At the DFT-r2SCAN level, SrGa2 [P6/mmm] shows a cell volume V of 77.01 Å³ and a number of formula units Z of 1.